{"compound": "Ti₃PO₂", "space_group": "#164", "method": "r²SCAN", "Weiss temperature θW [K]": -453}